Calculated properties

## UPoO (No. 129)
r2SCAN results
remark: the magnetic order is undecided
net moment: 2.01 μB/formula unit

## ScTa2Co9 (No. 166)
r2SCAN results
total magnetic moment: 13.9 μB/formula unit

## AgRh(CO3)2 (No. 176)
r2SCAN results
magnetic moment: 0.00 μB/formula unit

## PtTe4 (R-3m)
r²SCAN+rVV10 results
total magnetic moment: 0.00 μB per formula unit